Calculated properties

Crystal  Space group  Functional  MLIP harmonic CV(298 K) [J/(mol K)]
La3CuO5  P21/m  PET-MAD, harmonic, at constant volume, on a structure that the potential relaxed and DFT didn't  192.6